First-principles data

* trigonal Cd2 Cl5 Li1 in P3m1: r2SCAN, of the electrons alone, at long wavelengths birefringence 0.120, refractive index 1.751
* cubic Ge1 Pd1 S1 in P213: r2SCAN, of the electrons alone, at long wavelengths birefringence 0.000, refractive index 5.007